DFT results

Al₆Cu₂AgNi (#156) was studied in HSE03+SOC, where its unit-cell volume (Z = 1) equals 151.7 Å³ and its volume per atom equals 15.17 Å³.

Lu₂NS (#194) was studied in r2SCAN, where its unit-cell volume (8 atoms) equals 129.9 Å³.

Within PBEsol, KInTe2 (I4/mcm) is found to have a unit-cell volume of 533.2 Å³ and a number of atoms in the cell of 16.

Within PBEsol, Ca2GaAl2 (C2/m) is found to have a unit-cell volume of 470.1 Å³, a number of formula units Z of 4 and a volume per atom of 23.51 Å³.